Computed values

| crystal | symmetry | method | result |
|---|---|---|---|
| TaCrZn | R-3m | r2SCAN | states at Fermi level with spin-orbit coupling 0.56 per eV per atom; cohesive energy with spin-orbit coupling 4.16 eV/atom |
| B<sub>2</sub>La<sub>3</sub>Pt<sub>13</sub> | P6/mmm, hexagonal | r2SCAN | states at Fermi level with spin-orbit coupling 0.67 per eV per atom; cohesive energy with spin-orbit coupling 5.87 eV/atom |
| CaMgSb | I4/mmm, tetragonal | r2SCAN+rVV10 | states at Fermi level with spin-orbit coupling 0.21 per eV per atom |
| B<sub>3</sub>CoW<sub>3</sub> | Cmcm, orthorhombic | r2SCAN | states at Fermi level with spin-orbit coupling 0.37 per eV per atom; cohesive energy with spin-orbit coupling 6.98 eV/atom |
| Bi<sub>2</sub>Pd<sub>4</sub>Sb<sub>2</sub>Sr<sub>3</sub> | P-3m1, trigonal | r2SCAN+rVV10 | states at Fermi level with spin-orbit coupling 0.40 per eV per atom |
| AuPtRhTi | I-4m2, tetragonal | r2SCAN | states at Fermi level with spin-orbit coupling 0.51 per eV per atom |
| Hf<sub>6</sub>RhSe<sub>2</sub> | P-62m, hexagonal | r2SCAN | states at Fermi level with spin-orbit coupling 0.51 per eV per atom |
| Mg<sub>4</sub>NSb<sub>2</sub> | I4/mmm, tetragonal | r2SCAN | states at Fermi level with spin-orbit coupling 0.35 per eV per atom |
| PaPuS<sub>4</sub>Tl<sub>2</sub> | P2/m, monoclinic | r2SCAN+rVV10 | states at Fermi level with spin-orbit coupling 0.42 per eV per atom |
| La2Bi2O7 | Fd-3m | r2SCAN | states at Fermi level with spin-orbit coupling 0.48 per eV per atom |
| CuNi<sub>8</sub>Pt<sub>6</sub> | P-1, triclinic | r2SCAN | states at Fermi level with spin-orbit coupling 0.97 per eV per atom; cohesive energy with spin-orbit coupling 4.84 eV/atom |
| Al<sub>4</sub>Fe<sub>3</sub>Pt | P4/mmm, tetragonal | r2SCAN | states at Fermi level with spin-orbit coupling 0.42 per eV per atom; cohesive energy with spin-orbit coupling 4.59 eV/atom |
| Ba<sub>4</sub>Bi<sub>8</sub>Zn | Pmm2, orthorhombic | r2SCAN+rVV10 | states at Fermi level with spin-orbit coupling 0.40 per eV per atom |
| AgLaRhSn<sub>2</sub> | P4/nmm, tetragonal | r2SCAN | states at Fermi level with spin-orbit coupling 0.46 per eV per atom |
| NbRuTa<sub>2</sub> | P4/mmm, tetragonal | r2SCAN | states at Fermi level with spin-orbit coupling 0.41 per eV per atom; cohesive energy with spin-orbit coupling 7.18 eV/atom |
| Cl<sub>6</sub>CsCuI<sub>2</sub> | P-1, triclinic | r2SCAN+rVV10 | states at Fermi level with spin-orbit coupling 0.39 per eV per atom |
| HfSe<sub>4</sub>Ta | C2/m, monoclinic | r2SCAN+rVV10 | states at Fermi level with spin-orbit coupling 0.35 per eV per atom |
| IrRh<sub>3</sub> | Cmmm, orthorhombic | r2SCAN | states at Fermi level with spin-orbit coupling 1.16 per eV per atom; cohesive energy with spin-orbit coupling 5.56 eV/atom |
| MgPuRhRu | F-43m, cubic | r2SCAN | states at Fermi level with spin-orbit coupling 1.24 per eV per atom |
| HTa | Cccm, orthorhombic | r2SCAN | states at Fermi level with spin-orbit coupling 0.21 per eV per atom; cohesive energy with spin-orbit coupling 5.14 eV/atom |
| CsYCu2Sb2 | P-3m1 | r2SCAN+rVV10 | states at Fermi level with spin-orbit coupling 0.16 per eV per atom |
| AgPt<sub>4</sub>Si<sub>3</sub>Sr<sub>2</sub> | P-4m2, tetragonal | r2SCAN | states at Fermi level with spin-orbit coupling 0.49 per eV per atom |
| Cl<sub>4</sub>Fr<sub>2</sub>In | I4/mmm, tetragonal | r2SCAN+rVV10 | states at Fermi level with spin-orbit coupling 0.12 per eV per atom |
| AgCu<sub>2</sub>S<sub>4</sub>Sb | I-42m, tetragonal | r2SCAN | states at Fermi level with spin-orbit coupling 0.003 per eV per atom |
| AmRbTe<sub>2</sub> | P6<sub>3</sub>/mmc, hexagonal | r2SCAN+rVV10 | states at Fermi level with spin-orbit coupling 0.78 per eV per atom |
| ScMg2Au | P4mm | r2SCAN | states at Fermi level with spin-orbit coupling 0.41 per eV per atom |
| Ni<sub>9</sub>Sn<sub>2</sub>Zn | P4/mmm, tetragonal | r2SCAN | states at Fermi level with spin-orbit coupling 0.63 per eV per atom |
| IrSiZr<sub>4</sub> | P4/mcc, tetragonal | r2SCAN | states at Fermi level with spin-orbit coupling 1.05 per eV per atom; cohesive energy with spin-orbit coupling 6.29 eV/atom |
| AuTh<sub>2</sub> | I4/mcm, tetragonal | r2SCAN | states at Fermi level with spin-orbit coupling 1.15 per eV per atom |
| Ni<sub>4</sub>PtRh | P4/mmm, tetragonal | r2SCAN | states at Fermi level with spin-orbit coupling 1.18 per eV per atom; cohesive energy with spin-orbit coupling 4.78 eV/atom |
| La2BiSb | R-3m | r2SCAN+rVV10 | states at Fermi level with spin-orbit coupling 0.14 per eV per atom |
| I-type Ir<sub>2</sub>Si<sub>2</sub>Yb | - | r2SCAN | states at Fermi level with spin-orbit coupling 1.07 per eV per atom |